First-principles data

## Ba3In2O6 [I4/mmm], Cl on O's site, site 4e at 0 0 0.3
r2SCAN with HSE06 band edges results
remark: further charges may be stable
charge-state transition level (+/0) referenced to the VBM: 2.09 eV
charge-state transition level (+/0) under the CBM: 0.01 eV

## monoclinic double perovskite Sr2InNbO6, point defect F_O, 4e Wyckoff site, (x, y, z) = (0.26, 0.73, 0.46)
r2SCAN with HSE06 band edges results
remark: further charges may be stable
charge-state transition level (+/0) referenced to the VBM: 4.25 eV
charge-state transition level (+/0) under the CBM: 1.03 eV

## Cu2InAlSe4 [I-42m], point defect Va_Cu
HSE06 hybrid DFT results
charge-state transition level (0/−) referenced to the VBM: 0.08 eV
charge-state transition level (0/−) under the CBM: 1.10 eV

## diamond-cubic germanium [Fd-3m], nearest-neighbor F_i–In_Ge pair
r2SCAN meta-GGA results
charge-state transition level (0/2−) referenced to the VBM: 0.35 eV

## Zn3TeS2 [Cc], point defect H_i
HSE06 hybrid DFT results
charge-state transition level (+/−) referenced to the VBM: 1.57 eV
charge-state transition level (+/−) under the CBM: 1.01 eV

## monoclinic hafnium dioxide, nearest-neighbor S_O–Al_Hf pair
r2SCAN meta-GGA results
remark: a level of Al_Hf–S_O may be missing
charge-state transition level (3+/−) referenced to the VBM: 1.59 eV

## Cu2HgSiSe2S2 [Fmm2], point defect P_Si
HSE06 hybrid DFT results
charge-state transition level (+/0) referenced to the VBM: 1.30 eV
charge-state transition level (+/0) under the CBM: 0.01 eV

## AgCuGa2Te2Se2 [C2], point defect Sr_Ag
DD-RSH-CAM results
charge-state transition level (+/0) referenced to the VBM: 1.53 eV
charge-state transition level (+/0) under the CBM: 0.00 eV